r²SCAN run on LaNi2P2 (I4/mmm) finished: elastic constant (C11) = 241 GPa, elastic constant (C12) = 49.4 GPa, elastic constant (C13) = 90.5 GPa, elastic constant (C33) = 89.4 GPa, elastic constant (C44) = 69.7 GPa, elastic constant (C66) = 53.5 GPa
r2SCAN + SOC run on tetradymite-type Sb2Te2Se (R-3m), electrons (remark: The undoped crystal's own electrons and holes change the coefficient by 10 μV/K or more up to 10¹⁸ per cm³ at 300 K, up to 10¹⁹ at 600 K and up to 10¹⁹ at 900 K, and the second set's often at heavier doping and lower temperature too. Those values, of which some even have their sign reversed, hang on the gap, and on giving electrons and holes the same relaxation time. r2SCAN usually makes a gap too narrow. HSE06 gives these bands a gap of 0.03 eV) finished: highest power factor over relaxation time (with a coefficient of at least 100 microvolt per K, 300 K) = 3.0 ×10¹⁰ W/(m K² s)
r2SCAN+rVV10 with HSE06 band edges run on KLaO2(0001)/tungsten diselenide (0001) heterostructure finished: valence offset (film less substrate) = 0.399 eV, conduction offset (film less substrate) = 4.11 eV
HSE06 run on glassy Te33.33O66.67, chlorine at the oxygen position (Cl(O)) (remark: this method missed its lab check; a learned potential made the glass; only 2 of 6 sites gave a value) finished: standard deviation over sites of the vertical level above valence band (charge -1 to 0) = 0.12 eV
OFR2 run on TiMo3SSe7 (Pm) finished: density of states within about 0.4 eV of the Fermi level = 0.378 states/eV per atom
PBEsol run on Sc6WO12 (R-3), +3.6% shear strain between [1-100] and [0001] finished: energy relative to the unstrained cell = 4.319 meV/atom, shear stress = 3.441 GPa
r²SCAN run on Ta6Cr5Al (Immm) finished: nearest neighbours (Ta–Cr) = 2.64 Å, nearest neighbours (Ta–Al) = 2.73 Å
r²SCAN run on VRe4N3(0001) slab (P-6m2) finished: work function = 5.83 eV
optB86b-vdW run on Pb4SiGe3 (Pmm2), on the lattice of Sn4SiGe3 finished: density of states within about 0.2 eV of the Fermi level = 0.241 states/eV per atom
PBEsol run on BaSm2O3 (P-3m1) (remark: without LO-TO splitting) finished: highest zone-center phonon = 319 cm-1
PBEsol run on CsLiBr2 (Immm) finished: bulk modulus = 16 GPa
HSE06 run on Tl2P2S6 (Immm) finished: electronic permittivity = 5.10, refractive index = 2.26, birefringence = 0.236, reflectance below the gap = 0.149, electronic polarisability = 35.3 Å³ per formula unit
r²SCAN run on Zr2SiN4(310) slab (Fd-3m) finished: surface energy = 1.13 J/m2
PET-MAD-S 1.6+D3(BJ) (machine-learned potential) run on Po2As2Se (R-3m) finished: volume = 27.3 Å³/atom
r2SCAN+U run on MnIn2TeO8 (Cmmm) finished: bulk over shear modulus = 2.19, longitudinal sound speed = 6.72 km/s, transverse sound speed = 3.58 km/s, mean sound speed = 4.00 km/s, Debye temperature = 524 K, minimum lattice thermal conductivity = 1.5 W/(m K)
LDA run on C8H4N2S2 (P21/c), at 6 GPa (remark: doubtful) finished: electron effective mass = 3.73 m_e